Computed values

## cubic Ag₃Sn₂Si₃P₆ (No. 217)
G0W0 from r²SCAN, with spin-orbit coupling where it matters, averaged at 300 K, over all directions results
average electron effective mass me* from G0W0: 0.336 m0

## tetragonal CsZn₄P₃ (No. 123), start: r²SCAN, carriers: electrons
G0W0 from r²SCAN, with spin-orbit coupling where it matters, averaged at 300 K, over all directions results
average electron effective mass me* from G0W0: 0.26 m0

## trigonal TlSc₂PS₂ (No. 164), start: r²SCAN, carriers: electrons
G0W0 from r²SCAN, with spin-orbit coupling where it matters, averaged at 300 K, over all directions results
average electron effective mass me* from G0W0: 0.38 m0